Formula  Symmetry  Theory  Result
Zr2CN  #166  GGA-PBEsol  unit cell volume (hexagonal axes, 12 atoms) 147.4 Å³; volume per atom 12.28 Å³
SiC  R-3m  GGA-PBEsol  unit cell volume (hexagonal axes) 130.9 Å³; number of atoms in the cell 12
GeSi2O6  C2  GGA-PBE  unit cell volume (18 atoms) 245.7 Å³; volume per atom 13.65 Å³
In2Ga4Te3S3  #8  r²SCAN+D3(BJ)  unit cell volume 650.0 Å³; number of atoms in the cell 24
K2NaAgSe2  Ibam  r²SCAN+rVV10  unit cell volume (Z = 4) 638.9 Å³; volume per atom 26.62 Å³
ThOS  #129  r²SCAN+rVV10  unit cell volume (6 atoms) 106.1 Å³
Li2Er8H8S9  #166  r2SCAN meta-GGA  unit cell volume (hexagonal axes) 1176 Å³; number of atoms in the cell 81
RaGeO3  #166  r2SCAN meta-GGA  unit cell volume (hexagonal axes, Z = 9) 618.3 Å³; volume per atom 13.74 Å³